First-principles data

Calculations on the 99Ru Mössbauer spectrum of Ti₃NiRu₂ in P4/mmm with r²SCAN yield a chemical isomer shift of Ru relative to ruthenium metal of 0.06 mm/s, an eQV_zz(Ru) of 0.02 mm/s, a zz component of the Ru electric-field-gradient tensor in its principal axis system of 0.21 ×10²¹ V/m² and a ruthenium electric field gradient (EFG) asymmetry parameter of 0.00.
With r²SCAN+rVV10, we obtain for CuNi₅Ag₆Al₄ in Fmm2 a DOS near E_F (about ±0.4 eV) of 0.476 states/eV per atom.
Calculations on Ti₃Mn in Immm (at a pressure of 1.5 GPa) with PET-OMAD-S (machine-learned potential) yield a frequency of the lowest Γ-point optical mode (negative values denote imaginary frequencies) of 158.3 cm^-1.
With r²SCAN, we obtain for Hf₄GeAs in P4/mcc a mean Hf Bader volume of 18.1 Å^3, a mean Ge Bader volume of 21.1 Å^3 and a mean As Bader volume of 21.0 Å^3.
Calculations on NASICON NaTi₂(PO₄)₃ with HSE yield a computed band-gap energy of 4.27 eV.
Calculations on K₂Mn(SO₄)₂·2H₂O in P1̄ with revPBE+D3 (remark: D3 may have made this false; in its own antiferromagnetic order) yield a net spin moment of 0.00 μ_B/atom.
With r²SCAN+rVV10 shifted to the HSE06 gap, we obtain for Na₂CeCdSe₄ in P2/m a computed onset energy in excess of the band gap E_g of 0.10 eV, a direct absorption onset at α = 10 μm⁻¹ of 1.93 eV, a direct absorption coefficient at 589 nm of 15 per μm and a limiting efficiency of a 0.5-micrometre-thick solar cell based on the direct absorption spectrum of 28.6 %.
Calculations on Ba₂TeSe in R3m with r²SCAN+rVV10 yield an average Ba Bader charge of 1.41 e, an average Te Bader charge of -1.39 e and an average Se Bader charge of -1.44 e.
In the lab, GeS2 (amorphous) shows an optical gap of 3.15 eV. Calculations on orthorhombic GeS₂ with HSE yield a computed direct band gap of 3.61 eV and a computed band gap in the presence of spin-orbit coupling of 3.53 eV.
With SevenNet-0+D3(BJ) (machine-learned potential), we obtain for a sheet of TiGeTe₄ in Cmc2₁ (layer count 2) a cleavage energy E_cl of 0.48 J/m2.
Calculations on FrAlS₂ in C2/c with r²SCAN yield an ε_s of 7.0.
Calculations on CoHf₆Br₁₅ in Im3̄m with r²SCAN+SOC yield a split-off energy Δ_so of 0.11 eV, a valence-band spin splitting Δ_v of 0.00 meV, an α (VB spin splitting) of 0.00 eV Å, a split-off gap in the conduction band of 0.027 eV and a SOC-induced conduction-band spin splitting of 0.00 meV.
Calculations on L11 PtCu in R3̄m with r²SCAN yield a V/N of 13.6 A^3/atom.
With r²SCAN, we obtain for Ir₂NbAl in I4/mmm a V/N of 15.0 A^3/atom.
With HSE, we obtain for Ta₅V in P4/mmm a frequency of the lowest Γ-point optical mode (negative values denote imaginary frequencies) of 48.51 cm^-1.
With r²SCAN, we obtain for Ba₄Ag₂Ga in R3̄m (remark: metallic, and in good metals electrons carry most of the heat) a bulk-to-shear modulus ratio of 1.68, a v_l of 2.66 km s⁻¹, a transverse sound velocity of 1.53 km s⁻¹, an average sound velocity of 1.70 km s⁻¹, a Debye temperature θ_D of 149 K and a κ_ph,min of 0.28 W/mK.